Simulation summary

Compound	Symmetry	Theory	Result
Ta$_{4}$CrRu$_{3}$N$_{4}$	I4mm	r2SCAN meta-GGA	unit-cell volume (24 atoms) 281.2 Å³
HfOBr$_{2}$	Immm	r²SCAN+rVV10	unit-cell volume 195.6 Å³; number of formula units Z 2; volume per atom 24.45 Å³
Sn$_{2}$Cd$_{4}$Se$_{3}$Te$_{3}$	Cm	HSE06 hybrid DFT	unit-cell volume 792.1 Å³; number of formula units Z 2
Mn$_{4}$Fe$_{2}$BeSi$_{2}$	Amm2	DFT (PBE)	unit-cell volume (Z = 2) 201.4 Å³; volume per atom 11.19 Å³
Mn4Ir2Co	R-3m	PET-OMat-S (machine-learned potential)	unit-cell volume (hexagonal axes) 309.4 Å³; number of formula units Z 3
Ga5P3As2	I-4m2	r2SCAN meta-GGA	unit-cell volume 424.2 Å³; number of formula units Z 2; volume per atom 21.21 Å³
La$_{2}$NiFeO$_{6}$	Pmma	r²SCAN+U	unit-cell volume 236.0 Å³; number of atoms in the cell 20; volume per atom 11.80 Å³
YB6	Pm-3m	revTPSS	unit-cell volume (7 atoms) 68.05 Å³; volume per atom 9.721 Å³
Hf$_{2}$WAlGa$_{2}$	C2/m	MACE-MPA-0 (machine-learned potential)	unit-cell volume (12 atoms) 203.7 Å³
Zr$_{2}$Pt$_{3}$Si	R$\bar{3}$m	r2SCAN meta-GGA	unit-cell volume (hexagonal axes) 300.6 Å³; number of atoms in the cell 18
Li2ReS3	R-3c	r2SCAN meta-GGA	unit-cell volume (hexagonal axes) 528.0 Å³; number of atoms in the cell 36; volume per atom 14.67 Å³
Zr$_{3}$Bi	P6$_{3}$/mmc	PET-OMAD-S (machine-learned potential)	unit-cell volume 177.5 Å³; number of formula units Z 2
BeIn$_{2}$O$_{4}$	Pnma	r2SCAN meta-GGA	unit-cell volume (28 atoms) 330.1 Å³
BaRuF$_{6}$	R$\bar{3}$m	r2SCAN meta-GGA	unit-cell volume (hexagonal axes, 24 atoms) 348.9 Å³
orthorhombic iron ditelluride	-	PET-OMAD-S (machine-learned potential)	unit-cell volume (6 atoms) 123.7 Å³; volume per atom 20.61 Å³
YAsSe	P4/nmm	r2SCAN meta-GGA	unit-cell volume 133.7 Å³; number of formula units Z 2; volume per atom 22.28 Å³
Cs$_{2}$TlBr$_{5}$	Pnma	r²SCAN+rVV10	unit-cell volume (64 atoms) 2392 Å³
MgGa	I4$_{1}$/a	r2SCAN meta-GGA	unit-cell volume 607.0 Å³; number of atoms in the cell 32; volume per atom 18.97 Å³
In2STe2	I41md	HSE06 hybrid DFT	unit-cell volume (20 atoms) 825.3 Å³
MnCo3	P63/mmc	HISS	unit-cell volume 105.4 Å³; number of atoms in the cell 8; volume per atom 13.17 Å³
ordered KTa$_{0.5}$Nb$_{0.5}$O$_{3}$	R3m	DFT (PBEsol)	unit-cell volume (hexagonal axes, 30 atoms) 382.1 Å³
C$_{8}$H$_{7}$NS$_{2}$	P2$_{1}$	rVV10	unit-cell volume (36 atoms) 396.7 Å³
YAu$_{3}$	P6$_{3}$/mmc	r2SCAN meta-GGA	unit-cell volume (8 atoms) 160.5 Å³
BaMn$_{4}$InO$_{7}$	F$\bar{4}$3m	MACE-MPA-0 (machine-learned potential)	unit-cell volume 789.6 Å³; number of atoms in the cell 52; volume per atom 15.18 Å³
TlMn$_{3}$AlO$_{8}$	R3m	r²SCAN+rVV10	unit-cell volume (hexagonal axes, Z = 3) 552.6 Å³; volume per atom 14.17 Å³
YbAgGe	P$\bar{6}$2m	DFT (PBEsol)	unit-cell volume 179.1 Å³; number of formula units Z 3
ordered Al$_{0.8}$Ga$_{0.2}$As$_{0.6}$Sb$_{0.4}$	R3m	DFT (PBE)	unit-cell volume (hexagonal axes) 784.6 Å³; number of atoms in the cell 30
Rb$_{2}$ZnCl$_{4}$ (rubidium zinc chloride)	Pnma	r2SCAN meta-GGA	unit-cell volume (28 atoms) 858.5 Å³
Cs2AgPBr6	Fm-3m	r²SCAN+rVV10	unit-cell volume 1237 Å³; number of atoms in the cell 40
ZrScRu$_{2}$Co$_{4}$C$_{2}$	I4/mmm	r2SCAN meta-GGA	unit-cell volume (20 atoms) 238.9 Å³
KUS$_{2}$	R$\bar{3}$m	r²SCAN+rVV10	unit-cell volume (hexagonal axes, 12 atoms) 318.1 Å³
AuGa$_{3}$	Fm$\bar{3}$m	DFT (PBE)	unit-cell volume 298.4 Å³; number of formula units Z 4